crystal  space group  method  splitting of the top two valence bands [eV]
BaSrBiAt  R3m, no. 160  r²SCAN+rVV10  0.00
JBW zeolite SiO2  -  r2SCAN meta-GGA  0.00
Rb2HfBr2Cl4  I4/mmm, no. 139  r²SCAN+rVV10  0.00
CsBiZn2Br8  R-3  r²SCAN+rVV10  0.00
Rb6I2BrCl3  C2/m  r²SCAN+rVV10  0.05
Cs2Mg(SeO3)2  R-3m  r2SCAN meta-GGA  0.00
SrSn3S4  Pm  r²SCAN+rVV10  0.41
Tl3BiS3  P21/m  r²SCAN+rVV10  0.09